We ran DFT-r2SCAN on CaAu5 (F-43m) and found that its phonon-limited resistivity at 300 K is 31.0 μΩ cm.
We ran DFT-r2SCAN on ordered Hf1.5Ti0.5CN (P-6m2) and found that its phonon-limited resistivity at 300 K is 45.5 μΩ cm.
When Ag2CuGeS4 (I-4) (in the unit cell of Ag2CuSiS4) is calculated with DFT-PBEsol, the phonon-limited resistivity at 300 K is 80.3 μΩ cm.
We ran DFT-PBEsol on Ti3AlN2 (P63/mmc) (on the lattice of Ti3GaN2) and found that its phonon-limited resistivity at 300 K is 43.2 μΩ cm.
When LaPtGe2 (Cmcm) is calculated with DFT-r2SCAN, the phonon-limited resistivity at 300 K is 29.0 μΩ cm.
We ran DFT-r2SCAN on Hf2AlN MAX phase (P63/mmc) and found that its phonon-limited resistivity at 300 K is 18.0 μΩ cm.
We ran DFT-r2SCAN on ScRhCuSi2 (I-4m2) and found that its phonon-limited resistivity at 300 K is 23.6 μΩ cm.
When TiNi6In (P4/mmm) (in the unit cell of VNi6In) is calculated with DFT-PBEsol, the phonon-limited resistivity at 300 K is 16.1 μΩ cm.
When W7Ru (C2/m) is calculated with DFT-PBEsol, the phonon-limited resistivity at 300 K is 25.6 μΩ cm.
We ran PBEsol + spin-orbit coupling on ullmannite-type PdSbS and found that its phonon-limited resistivity at 300 K is 53.0 μΩ cm.
We ran DFT-r2SCAN on Ca2LaSc (P4mm) (on the lattice of Ca2LaY) (remark: doubtful) and found that its phonon-limited resistivity at 300 K is 124.6 μΩ cm.
We ran DFT-r2SCAN on Mg3Pd (P63cm) and found that its phonon-limited resistivity at 300 K is 13.0 μΩ cm.
We ran PBEsol + spin-orbit coupling on Sc3SnC (Pm-3m) and found that its phonon-limited resistivity at 300 K is 23.0 μΩ cm.
Experiment gives NiSi2 (Fm-3m) a resistivity of 50 μΩ cm. When CaF2-type nickel disilicide is calculated with DFT-r2SCAN, the phonon-limited resistivity at 300 K is 12.0 μΩ cm.
We ran DFT-r2SCAN on YZr2Rh3 (P4/mmm) and found that its phonon-limited resistivity at 300 K is 35.1 μΩ cm.
We ran DFT-PBEsol on Ti4Ag9C3 (R-3m) and found that its phonon-limited resistivity at 300 K is 8.6 μΩ cm.